{"compound": "CGeTiZr", "space_group": "#187", "method": "HSE12s", "volume of the conventional unit cell [Å³]": 117.4, "number of formula units Z": 2, "volume per atom [Å³]": 14.68}